Crystal	Space group	Functional	Result
Rb2InBiBr5Cl	P1	HSE06	volume of the conventional unit cell (10 atoms) 404.5 Å³
Ti5N6	Cmmm	r2SCAN	volume of the conventional unit cell 219.6 Å³; number of atoms in the cell 22
T1-phase sodium metaniobate	-	PET-MAD-S 1.6 (machine-learned potential)	volume of the conventional unit cell (40 atoms) 471.3 Å³; volume per atom 11.78 Å³
Cs6AsBr2Cl	P21/c, #14	r2SCAN+rVV10	volume of the conventional unit cell 1001 Å³; number of formula units Z 2
YScO3	R32, #155	PBEsol	volume of the conventional unit cell (hexagonal axes, Z = 6) 386.6 Å³; volume per atom 12.89 Å³
ZnIn3PTe4	P1	BEEF-vdW	volume of the conventional unit cell (Z = 1) 302.8 Å³
CdGeAsP	I212121, #24	PET-MAD-S 1.6 (machine-learned potential)	volume of the conventional unit cell (16 atoms) 381.2 Å³
CdI2-type nickel(IV) oxide	-	vdW-DF-C09	volume of the conventional unit cell (Z = 1) 28.01 Å³